According to r2SCAN+U, Fe₂SrBa₂O₆ (I4/mmm, #139) has a hole mass (in the ab plane) of 0.85 m_e.